| Formula | Symmetry | Method | Result |
|---|---|---|---|
| CdGa₄Sb₄Se | R3m | HSE06+D3 | unit cell volume (hexagonal axes) 830.7 Å³; number of formula units Z 3 |
| AgIr₇ | P4/mmm | DFT-HSE06 | unit cell volume (Z = 1) 115.2 Å³ |
| CsBaI₃ | Pnma | DFT-PBEsol | unit cell volume 963.3 Å³; number of atoms in the cell 20 |
| zinc-blende ZnS | F-43m | DFT-r2SCAN | unit cell volume 156.3 Å³; number of formula units Z 4 |